Q: What does DFT (r2SCAN) give for orthorhombic Ba2CuRhN2 [Pmmm, orthorhombic]?
A: The net magnetic moment is 0.00 μB per formula unit.

Task: estimate the r²SCAN+U result for MnFeF5·2H2O [Imma].
Answer: net magnetic moment 0.00 μB per formula unit